[PBEsol] Be1 Ca1 P4 Si1 Sn1 (I-4, #82): lowest optical phonon frequency at Γ (imaginary shown as negative) = 76.01 1/cm
[SevenNet-0 (machine-learned potential)] intermetallic AlCo5Ni4 (P3m1, #156): lowest optical phonon frequency at Γ (imaginary shown as negative) = 44.55 1/cm